DFT results

Task: estimate the r²SCAN+rVV10 with HSE06 band edges result for a film of cubic InP(110) on hexagonal CuAlO<sub>2</sub>(10-10), lattice match 2.
Answer: valence band step from CuAlO<sub>2</sub> to InP 1.11 eV and conduction band step from CuAlO<sub>2</sub> to InP -1.01 eV

Q: What does r²SCAN+rVV10 give for CaSn<sub>3</sub>Te<sub>4</sub> (I4/mmm, tetragonal)?
A: The C11 is 125 GPa, the C12 is 5.9 GPa, the C13 is 6.3 GPa, the C33 is 123 GPa, the C44 is 15.2 GPa and the C66 is 16.1 GPa.

Q: What does DFT-r2SCAN give for BiO<sub>6</sub>OsSr<sub>2</sub> (R-3, rhombohedral) (remark: doubtful: two programs disagree under PBEsol)?
A: The average nearest-neighbor distance at the 9-coordinate Sr site is 2.804 angstrom.

Task: estimate the DFT-HSE06 result for a native selenium interstitial in rock-salt magnesium selenide.
Answer: (2+/+) level relative to the valence band maximum 0.42 eV, (2+/+) level's depth below the conduction band minimum 2.24 eV, (+/0) level relative to the valence band maximum 0.82 eV and (+/0) level's depth below the conduction band minimum 1.83 eV

Task: estimate the DFT-r2SCAN result for Al<sub>2</sub>Co<sub>2</sub>IrPtTi<sub>2</sub> (P-4m2, tetragonal).
Answer: theoretical band gap E<sub>g</sub> 0.00 eV

Task: estimate the DFT-r2SCAN result for O<sub>20</sub>Sn<sub>7</sub>Ti<sub>3</sub> (Cmmm, orthorhombic).
Answer: C44 103 GPa, C55 108 GPa and C66 43.3 GPa

Task: estimate the DFT-r2SCAN result for GePt<sub>9</sub>Ti<sub>2</sub> (P4/mmm, tetragonal).
Answer: minimum titanium–platinum bond distance d<sub>min</sub> 2.74 angstrom, closest Pt–Pt contact distance 2.75 angstrom and minimum platinum–germanium bond distance d<sub>min</sub> 2.77 angstrom

Q: What does r²SCAN+rVV10 with HSE06 band edges give for hydrogen at an interstitial site in Ag<sub>2</sub>GaInSe<sub>4</sub> (I-4, tetragonal) (at the allowed chemical potentials that minimize its formation energy) (remark: further charges may be stable)?
A: The defect formation energy ΔH<sub>D</sub>,q (q = +1, E<sub>F</sub> = E<sub>V</sub>) is 0.77 eV and the defect formation energy ΔH<sub>D</sub>,q (q = -1, E<sub>F</sub> = E<sub>V</sub>) is 3.11 eV.

Task: estimate the DFT-r2SCAN result for Ga<sub>6</sub>LaPd (P4/mmm, tetragonal).
Answer: slope of ω(P) for the highest-energy phonon 4.9 cm-1/GPa, γ<sub>i</sub> of the highest-frequency mode 1.70, lowest mode gamma of vibrations at 50 cm-1 or higher 1.0 and B 87 GPa

Task: estimate the DFT-r2SCAN result for MnFe14Al (Cmmm).
Answer: modulus of elasticity in shear 62 GPa

Q: What does DFT-r2SCAN give for Ag<sub>5</sub>Ca<sub>4</sub>La (P4/mmm, tetragonal)?
A: The interband part of Im ε(ω) at a photon energy of 0.5 eV is 77, the interband part of Im ε(ω) at a photon energy of 0.75 eV is 31, the interband part of Im ε(ω) at a photon energy of 1 eV is 14, the interband part of Im ε(ω) at a photon energy of 1.25 eV is 9.4, the interband part of Im ε(ω) at a photon energy of 1.5 eV is 8.5 and the interband part of Im ε(ω) at a photon energy of 2 eV is 9.0.

Q: What does HSE06 + SOC give for mobile electrons in nadorite (ClO<sub>2</sub>PbSb)?
A: The maximum power factor per unit relaxation time (PF/τ) for Seebeck magnitudes ≥ 100 μV/K at 900 K is 12 ×10¹⁰ W/(m K² s).